r2SCANh run on ferroelectric LiTaO3 (space group R3c) finished: Debye temperature = 537 K [measured: Debye temperature 452 K (diffraction, tantalum-rich crystal, X-ray Debye-Waller factor)]
DFT-HSE06 run on LuMn4Cu3O12 (space group Im-3), on the lattice of LuV4Cu3O12 (remark: doubtful) finished: calculated Eg = 0.00 eV